Computed values

1. ScCu2Al3 (space group P6/mmm): PET-OMat-S (machine-learned potential) unit-cell volume 95.60 Å³, number of atoms in the cell 6, volume per atom 15.93 Å³
2. Cu3Au2Sn (space group C2/m): PBEsol unit-cell volume 182.4 Å³, number of formula units Z 2
3. CrB-type PrNi: r2SCAN+D3 unit-cell volume 174.2 Å³, number of formula units Z 4, volume per atom 21.77 Å³
4. SrTaNO2 (space group Ima2): PBEsol unit-cell volume 258.9 Å³, number of atoms in the cell 20, volume per atom 12.95 Å³
5. K2NaLaF6 (space group P4/mcc): MS1 unit-cell volume (Z = 2) 365.1 Å³
6. WRhNi4 (space group F-43m): PBEsol unit-cell volume (Z = 4) 276.4 Å³
7. YB2C2 (space group I4/mcm): PET-OMAD-S (machine-learned potential) unit-cell volume (20 atoms) 199.3 Å³, volume per atom 9.967 Å³
8. Ba2ZnF6 (space group I4/mmm): r2SCAN unit-cell volume 271.0 Å³, number of atoms in the cell 18
9. Y6ScInN8 (space group C2/m): PET-MAD-S 1.6 (machine-learned potential) unit-cell volume 449.0 Å³, number of formula units Z 2, volume per atom 14.03 Å³
10. MnCo3Pt2Ni2 (space group P-4m2): r2SCAN unit-cell volume (8 atoms) 98.89 Å³, volume per atom 12.36 Å³
11. GeS (space group R3m): PET-OMat-S (machine-learned potential) unit-cell volume (hexagonal axes) 126.7 Å³, number of formula units Z 3, volume per atom 21.12 Å³
12. TiPtGe2 (space group Pmn2_1): LAK unit-cell volume 137.3 Å³, number of atoms in the cell 8
13. perovskite CdSnO3: PET-MAD-S 1.6 (machine-learned potential) unit-cell volume (20 atoms) 242.4 Å³
14. Pt3Co5Pd2 (space group P3m1): r2SCAN unit-cell volume (Z = 1) 133.7 Å³
15. LiHg2TlS4 (space group I-42m): PET-MAD-S 1.6 (machine-learned potential) unit-cell volume 400.1 Å³, number of formula units Z 2
16. Ga2Al3Sb3As2 (space group Imm2): PBEsol unit-cell volume 525.6 Å³, number of formula units Z 2
17. In3PAsSb (space group P3m1): PBEsol unit-cell volume (6 atoms) 175.8 Å³
18. MoNICl2 (space group P-1): r2SCAN+D4 unit-cell volume (Z = 4) 547.6 Å³
19. Fe3ZnC (space group Pm-3m): HISS unit-cell volume (Z = 1) 63.11 Å³
20. BaHgSn (space group P-6m2): OFR2 unit-cell volume (3 atoms) 99.84 Å³
21. InTe (space group Cm): HSE06+D3 unit-cell volume 291.1 Å³, number of atoms in the cell 8
22. wurtzite CdSe (space group P63mc): PET-MAD-S 1.6+D3(BJ) (machine-learned potential) unit-cell volume (4 atoms) 113.4 Å³, volume per atom 28.34 Å³
23. Pd5Ni2Si2Ge2 (space group P3m1): PBEsol unit-cell volume (11 atoms) 159.5 Å³, volume per atom 14.50 Å³
24. MoSTe (space group R3m): rev-vdW-DF2 unit-cell volume (hexagonal axes, 9 atoms) 193.2 Å³, volume per atom 21.47 Å³